Simulation summary

- Hf2Te3 (P-1): r2SCAN+rVV10 volume of the conventional unit cell (Z = 4) 550.2 Å³
- orthorhombic Na4Cr2O5 (Fddd, orthorhombic): PBE+U unit cell volume 1115 Å³, number of atoms in the cell 88, volume per atom 12.67 Å³
- MoGa (Pm-3m): r2SCAN-L unit cell volume 30.01 Å³, number of formula units Z 1
- monoclinic Y2Ag2HfZrS8 (C2/m, monoclinic): DFT (r2SCAN) unit-cell volume 657.7 Å³, number of atoms in the cell 28